Calculated properties

Ba3Sn2Ge4 (C2/m) was studied in r2SCAN meta-GGA, where its states at the Fermi level equals 0.061 per eV per atom. calcium iron oxide (CaFe₃O₅) (Cmcm) (evaluated at temperature T = 600 K) was studied in r2SCAN+U, where its frequency below which heat is carried in 100 nm grains (50%) equals 100 cm-1 and its frequency below which heat is carried in 100 nm grains (90%) equals 320 cm-1. Within r2SCAN meta-GGA, Ta19Ir18Cu3 (P4/nmm) is found to have a shear modulus of 108 GPa and a Young's modulus of 288 GPa. Within r2SCAN+rVV10 with HSE06 band edges, Sr₃P₄(110) (Fdd2) on a CrN(100) (Fm-3m) substrate is found to have a valence offset (film less substrate) of 0.17 eV and a conduction offset (film less substrate) of 0.05 eV. hemimorphite (Zn₄Si₂O₇(OH)₂·H₂O) was studied in r2SCAN meta-GGA (remark: without LO-TO splitting), where its highest zone-center phonon frequency equals 3725 cm⁻¹. Within r2SCAN meta-GGA, the Sc-Ru-Ga compound ScRu₅Ga₄ (P4/mmm) (remark: metallic, and in good metals electrons carry most of the heat) is found to have a bulk over shear modulus of 2.28, a longitudinal sound speed of 5.72 km/s, a transverse sound speed of 3.01 km/s, a mean sound speed of 3.37 km/s, a Debye temperature of 415 K and a minimum lattice thermal conductivity of 1.1 W/(m K). Within r2SCAN shifted to the HSE06 gap, La3As2O7Cl (P42/mnm) is found to have a refractive index at long wavelengths of 1.90, an electronic permittivity of 3.61, a refractive index at 589 nm of 1.94, a birefringence at long wavelengths of 0.003, a birefringence at 589 nm of 0.004 and a Abbe number of 34. LiIBr₂ (P6₃/mmc) was studied in HSE06 hybrid DFT, where its theoretical smallest direct gap equals 1.885 eV, its hole mass (harmonic mean over directions) equals 1.196 m_e, its elastic constant C11 equals 19.00 GPa, its elastic constant C12 equals 7.96 GPa, its elastic constant C13 equals 10.23 GPa and its elastic constant C33 equals 86.02 GPa. body-centered cubic Mo was studied in vdW-DF3-opt2, where its isotropic shear modulus equals 122 GPa, its isotropic Young's modulus equals 319 GPa, its isotropic Poisson's ratio equals 0.305, its elastic constant C11 equals 481 GPa, its elastic constant C12 equals 169 GPa and its elastic constant C13 equals 169 GPa. As measured, it has a shear modulus of 122 GPa (bcc), a Young's modulus of 324 GPa (bcc, 298 K), a Poisson's ratio of 0.32 (isotropic), a C11 of 463.7 GPa (bcc, 298 K) and a C12 of 176 GPa (single crystal, 293 K, ultrasonic). Within r2SCAN meta-GGA, Y₄Sb₃Te (Pmmm) is found to have a highest phonon energy of 22 meV. the La-Ir-Pd-Al compound La₂IrPd₃Al₄ (P-4m2) was studied in r2SCAN meta-GGA, where its width of hyperbolic range equals 0.00 eV and its mean interband ε2 from 800 to 2500 nm equals 40. MgB₇(001) (Imma) on an InAs(110) (F-43m) substrate, lattice match 2 was studied in r2SCAN+rVV10 with HSE06 band edges, where its valence offset (film less substrate) equals -0.792 eV and its conduction offset (film less substrate) equals 1.07 eV.